Sr2Pd3PtBi4 (space group P-4m2) by r2SCAN+rVV10 => ρλ figure of merit along the worst transport axis 68.2 ×10⁻¹⁶ Ω m²
YPt3Zn2 (space group P6/mmm) by r²SCAN => ρλ figure of merit along the worst transport axis 19.4 ×10⁻¹⁶ Ω m²
Ta<sub>2</sub>Ni<sub>9</sub>Au (space group P4/mmm) by r²SCAN => ρλ figure of merit along the worst transport axis 60.3 ×10⁻¹⁶ Ω m², transport spin polarisation -4 %
Ba<sub>2</sub>CaZn<sub>6</sub> (space group P6/mmm) by r²SCAN => ρλ figure of merit along the worst transport axis 17.8 ×10⁻¹⁶ Ω m²
La3Ni2Sn4 (space group C2/m) by r²SCAN => ρλ figure of merit along the worst transport axis 44.5 ×10⁻¹⁶ Ω m²
Hf<sub>2</sub>Co<sub>2</sub>Zn<sub>3</sub> (space group C2/m) by r²SCAN => ρλ figure of merit along the worst transport axis 29.1 ×10⁻¹⁶ Ω m²
Ta<sub>2</sub>Mo<sub>3</sub> (space group P4/mmm) by r²SCAN => ρλ figure of merit along the worst transport axis 9.70 ×10⁻¹⁶ Ω m²
Ta<sub>2</sub>FeCoIr<sub>2</sub>Zn<sub>2</sub> (space group P-4m2) by r²SCAN => ρλ figure of merit along the worst transport axis 22.4 ×10⁻¹⁶ Ω m²
Mn<sub>3</sub>Ni (space group P6<sub>3</sub>/mmc) by r²SCAN => ρλ figure of merit along the worst transport axis 21.7 ×10⁻¹⁶ Ω m², transport spin polarisation 11 %
Ti2Pt3Si4 (space group Cmce) by r²SCAN => ρλ figure of merit along the worst transport axis 44.7 ×10⁻¹⁶ Ω m²
ScTaRu<sub>2</sub> (space group P4/mmm) by r²SCAN => ρλ figure of merit along the worst transport axis 30.0 ×10⁻¹⁶ Ω m²
YRuRh<sub>2</sub>Ga<sub>4</sub> (space group R-3m) by r²SCAN => ρλ figure of merit along the worst transport axis 73.6 ×10⁻¹⁶ Ω m²
Nb<sub>2</sub>Se<sub>3</sub> (space group C2/m) by r²SCAN => ρλ figure of merit along the worst transport axis 84.8 ×10⁻¹⁶ Ω m², transport spin polarisation 4 %
Mg<sub>17</sub>Zn<sub>11</sub>Al (space group Cm) by r²SCAN => ρλ figure of merit along the worst transport axis 18.8 ×10⁻¹⁶ Ω m²
Ta<sub>2</sub>VB<sub>6</sub> (space group P6/mmm) by r²SCAN => ρλ figure of merit along the worst transport axis 10.9 ×10⁻¹⁶ Ω m²
Zr<sub>2</sub>RhPt (space group Amm2) by r²SCAN => ρλ figure of merit along the worst transport axis 14.8 ×10⁻¹⁶ Ω m²
LaWON<sub>2</sub> (space group P2<sub>1</sub>/c) by r²SCAN => ρλ figure of merit along the worst transport axis 39.9 ×10⁻¹⁶ Ω m²
Y<sub>8</sub>PtSb<sub>3</sub>Te<sub>4</sub> (space group R-3m) by r2SCAN+rVV10 => ρλ figure of merit along the worst transport axis 42.8 ×10⁻¹⁶ Ω m², transport spin polarisation -7 %
RhZnGe (space group P4/nmm) by r²SCAN => ρλ figure of merit along the worst transport axis 21.2 ×10⁻¹⁶ Ω m²
HfTi<sub>2</sub>Ni<sub>4</sub>As<sub>4</sub> (space group Pm) by r²SCAN => ρλ figure of merit along the worst transport axis 174 ×10⁻¹⁶ Ω m²
Cu<sub>2</sub>GaSe<sub>3</sub> (space group Imm2) by r²SCAN => ρλ figure of merit along the worst transport axis 30.7 ×10⁻¹⁶ Ω m²
La<sub>2</sub>Pt<sub>3</sub>ZnSi<sub>4</sub> (space group P-4m2) by r²SCAN => ρλ figure of merit along the worst transport axis 47.7 ×10⁻¹⁶ Ω m²
Sr<sub>2</sub>MnRh<sub>3</sub>As<sub>4</sub> (space group P-4m2) by r²SCAN => ρλ figure of merit along the worst transport axis 62.9 ×10⁻¹⁶ Ω m²
Sr4AuIn3 (space group P4/mmm) by r²SCAN => ρλ figure of merit along the worst transport axis 23.9 ×10⁻¹⁶ Ω m²
Y<sub>3</sub>PtN (space group Cmcm) by r²SCAN => ρλ figure of merit along the worst transport axis 61.9 ×10⁻¹⁶ Ω m², transport spin polarisation 19 %
Zn<sub>2</sub>Ga<sub>5</sub> (space group C2/c) by r²SCAN => ρλ figure of merit along the worst transport axis 10.9 ×10⁻¹⁶ Ω m²
YZrSi (space group P4/nmm) by r²SCAN => ρλ figure of merit along the worst transport axis 47.7 ×10⁻¹⁶ Ω m², transport spin polarisation 7 %
Pt<sub>12</sub>ZnSb<sub>3</sub> (space group P4/mmm) by r²SCAN => ρλ figure of merit along the worst transport axis 41.4 ×10⁻¹⁶ Ω m²
ZrTa<sub>3</sub>Ni<sub>2</sub> (space group Fmm2) by r²SCAN => ρλ figure of merit along the worst transport axis 14.1 ×10⁻¹⁶ Ω m²
La4GaCBi (space group Cmcm) by r²SCAN => ρλ figure of merit along the worst transport axis 126 ×10⁻¹⁶ Ω m²
Hf<sub>5</sub>S<sub>8</sub> (space group R-3m) by r²SCAN => ρλ figure of merit along the worst transport axis 24.4 ×10⁻¹⁶ Ω m²
NaBaFe4As4 (space group Cmmm) by r²SCAN => ρλ figure of merit along the worst transport axis 81.4 ×10⁻¹⁶ Ω m²